Calculated properties

| compound | symmetry | theory | ΔH_f [eV atom⁻¹] |
|---|---|---|---|
| Ni2Au | Fd-3m | DFT-r2SCAN | 0.14 |
| PdPt | R-3m | DFT-HSE06 | -0.02 |
| Ba2BiO4 | I4/mmm | DFT-r2SCAN | -2.23 |
| C4H5F2NO2 | P21/c | r²SCAN+rVV10 | -0.72 |
| Mn3Pb | Cmcm | DFT-PBEsol | 0.42 |
| MnGaTeO6 | C2/c | r²SCAN+U | -1.64 |
| BaSrNb4O12 | P4/mmm | DFT-r2SCAN | -3.04 |
| GaAlN2 | P3m1 | B3LYP | -1.08 |
| ScCuSnS3 | P21/m | DFT-PBEsol | -1.06 |
| MnBeB3 | P2/m | DFT-PBEsol | -0.21 |
| KLiInCl3 | P21/m | r²SCAN+rVV10 | -1.76 |
| MnFePt2 | Pmmm | DFT-r2SCAN | -0.54 |